DFT results

rhombohedral As8Te3 (R-3m) | r2SCAN+D4 | total magnetic moment: 0.00 μB/formula unit
podlesnoite (BaCa2(CO3)2F2) | DFT (r2SCAN) | total magnetic moment: 0.00 μB/formula unit
tetragonal LiMgPd (P4mm) | DFT (r2SCAN) | total magnetic moment: 0.00 μB/formula unit
orthorhombic La5Si3N9 (Cmce) | DFT (r2SCAN) | total magnetic moment: 0.00 μB/formula unit
orthorhombic BaYbCo4O7 (Pna21) | r2SCAN+U | total magnetic moment: 0.00 μB/formula unit
rhombohedral CeSmN2 (R-3m) | DFT (r2SCAN) (remark: 4f moments left out; the magnetic order is undecided) | total magnetic moment: 0.66 μB/formula unit
Pd5TlSb (P4/mmm) | DFT (r2SCAN) | total magnetic moment: 0.00 μB/formula unit
BiIn2Te3 (Immm) | r2SCAN+rVV10 | total magnetic moment: 0.00 μB/formula unit
hexagonal Nb3Mo2Si3 (P63/mcm) | DFT (r2SCAN) | total magnetic moment: 0.00 μB/formula unit
(SOF3)(BF4) (P3m1) | rev-vdW-DF2 | total magnetic moment: 0.00 μB/formula unit
rhombohedral V3W3Si2 (R32) | r2SCAN+rVV10 | total magnetic moment: 0.00 μB/formula unit
trigonal Mg2Ga4O2S5Cl2 (P-3m1) | r2SCAN+rVV10 | total magnetic moment: 0.00 μB/formula unit
orthorhombic FeCl4 (iron tetrachloride) (Cmmm) | PBEsol+SOC | total magnetic moment: 0.00 μB/formula unit
U3Np2P2 (C2/m) | DFT (r2SCAN) | total magnetic moment: 0.00 μB/formula unit
rhombohedral HgSnAs2 (R-3m) | r2SCAN+rVV10 | total magnetic moment: 0.00 μB/formula unit
trigonal U2N2Se (P-3m1) | r2SCAN-L (remark: other calculations of this phase find no net moment) | total magnetic moment: 4.0 μB/formula unit
TaSi2PN6 (P-1) | DFT (r2SCAN) | total magnetic moment: 0.00 μB/formula unit
LiFe2BiO4 (P4/nmm) | PBE+U | total magnetic moment: 0.00 μB/formula unit
orthorhombic Sc2RhPuO8 (Cmmm) | r2SCAN+U | total magnetic moment: 0.00 μB/formula unit
monoclinic NaSrScMoO6 (Pc) | DFT (r2SCAN) | total magnetic moment: 0.00 μB/formula unit
hexagonal Nb2MnCo3 (P63/mmc) | DFT (PBEsol) (remark: other calculations of this phase find no net moment) | total magnetic moment: 1.53 μB/formula unit
Li2ZrP2 (P-3m1) | DFT (r2SCAN) | total magnetic moment: 0.00 μB/formula unit
rhombohedral RuRh4Ga5 (R-3m) | DFT (r2SCAN) | total magnetic moment: 0.00 μB/formula unit
Co2SiO4 (Pnma) | DFT (PBEsol) (remark: in its own antiferromagnetic order) | total magnetic moment: 0.00 μB/formula unit
monoclinic Cs2NpO2F4 (C2/m) | r2SCAN+U | total magnetic moment: 1.00 μB/formula unit
La4NiGa (P21/m) | DFT (r2SCAN) | total magnetic moment: 0.00 μB/formula unit
cubic CdSeO4 (cadmium selenate) (F-43m) | DFT (r2SCAN) | total magnetic moment: 0.00 μB/formula unit
monoclinic OsSi2P4 (P21) | DFT (r2SCAN) | total magnetic moment: 0.00 μB/formula unit
triclinic Ni4Pt7 (P-1) | DFT (r2SCAN) | total magnetic moment: 6.25 μB/formula unit
Au3TiTe4 (P-43m) | r2SCAN+rVV10 | total magnetic moment: 0.00 μB/formula unit
orthorhombic MnSbS2Cl (Pnma) | r2SCAN+rVV10 | total magnetic moment: 0.00 μB/formula unit
Fe11Si5 (Pm-3m) | DFT (r2SCAN) (remark: the magnetic order is undecided) | total magnetic moment: 15.88 μB/formula unit